First-principles data

Calculations on LiBeGe (lithium beryllium germanide) (space group P4/nmm) (element: Ge) with r2SCAN, harmonic yield an upper bound over lower bound of the lowest forbidden phonon frequency range (DFT-r2SCAN, 1 if there is none) of 1.38, a phonon zero-point energy computed with the r2SCAN functional of 50.3 meV per atom, a vib. entropy (298 K, r2SCAN) of 72.0 J/(mol K), a Ge phonon band center from r2SCAN of 140 cm-1, a Ge-sublattice mean force constant at the r2SCAN level of 114 N/m and a square root of the one-axis MSD of germanium atoms at 0 K calculated with the r²SCAN functional of 0.0466 Å.